Simulation summary

* non-crystalline (Ta2O5)0.869(TiO2)0.131: r2SCAN+rVV10 (remark: a learned potential made the glass) ρ 7.24 g/cm3
* MgFe12Sn12 (P6/mmm): DFT-r2SCAN heat of formation 0.1 eV per atom
* VSnO2 (C2/m, No. 12), neutral O vacancy, O-rich conditions: r2SCAN+U formation energy 4.5 eV
* Ba2GeS4 (Pnma, No. 62), Al at the Ge position, in the growth limit that most favours this defect: r2SCAN+rVV10 with HSE06 band edges (remark: The perfect crystal gains by a distortion that a defect or a carrier set off in another calculation, so it is probably unstable at 0 K, and these numbers are for the undistorted form) formation energy at the VBM for charge state +1 -0.07 eV, formation energy at the VBM for charge state 0 0.61 eV, formation energy at the VBM for charge state -1 1.54 eV
* CdTe/Cd0.8125Mg0.1875Te heterojunction, strained to Hg0.125Cd0.875Te (001): HSE06+SOC ΔEc (second layer relative to the first layer) 0.171 eV, ΔEv (first layer relative to the second layer) 0.118 eV, computed bandgap of the first layer 1.266 eV, computed bandgap of the second layer 1.554 eV
* Sr4As2O (I4/mmm), N on O's site, in the growth that favours it most: r2SCAN+rVV10 with HSE06 band edges (remark: further charges may be stable) formation energy for EF in the middle of the band gap 0.30 eV
* Bi12O16F5 (P-1, No. 2): DFT-r2SCAN C11 91.7 GPa, C12 41.6 GPa, C13 39.3 GPa, C22 92.1 GPa, C23 36.7 GPa, C33 70.0 GPa
* GaRb2Te3O12 (R-3m, No. 166): DFT-r2SCAN rubidium electric field gradient (Vzz) 0.76 ×10²¹ V/m², Rb quadrupolar asymmetry parameter ηQ 0.00, Rb NQCC (absolute value) 2.44 MHz, frequency of the uppermost Rb NQR line 1.22 MHz, gallium electric field gradient (Vzz) 0.09 ×10²¹ V/m², Ga quadrupolar asymmetry parameter ηQ 0.00